Computed values

| Formula | Space group | Method | Result |
|---|---|---|---|
| Mn2TeS6 | C2/m | r²SCAN+rVV10 | largest spin moment within a sphere 2.94 μB |
| CoP2O7 | P-1 | r²SCAN+U | largest spin moment within a sphere 0.94 μB |
| Cu2GdO4 | C2/c | r2SCAN | largest spin moment within a sphere 6.89 μB; mean spin splitting in the top 1 eV of filled states 0.030 eV; mean spin splitting in the bottom 1 eV of empty states 0.066 eV |
| VTiGeN | P-3m1 | r2SCAN | largest spin moment within a sphere 0.82 μB |
| TiSc | Pbcm | r2SCAN | largest spin moment within a sphere 0.63 μB; best other order less best altermagnet -12 meV per magnetic atom |
| Ir2Ni2Cr | Immm | r2SCAN | largest spin moment within a sphere 2.20 μB |
| Ra2Cu2CmNbO8 | P4/mmm | r²SCAN+U | largest spin moment within a sphere 6.51 μB |
| ZnFe4Hf5 | P4/mmm | r2SCAN | largest spin moment within a sphere 1.29 μB |
| FeAlO5P | P21/c | r²SCAN+U | largest spin moment within a sphere 3.41 μB; mean spin splitting in the top 1 eV of filled states 0.003 eV; mean spin splitting in the bottom 1 eV of empty states 0.003 eV; best other order less best altermagnet 0.0 meV per magnetic atom |
| PdCoLi4O6 | C2 | r²SCAN+U | largest spin moment within a sphere 1.04 μB |
| Pt3Eu2Si5 | Ibam | r2SCAN | largest spin moment within a sphere 6.67 μB; best other order less best altermagnet -7.4 meV per magnetic atom |
| In3Zn2Ti7 | Fmmm | r2SCAN | largest spin moment within a sphere 0.99 μB |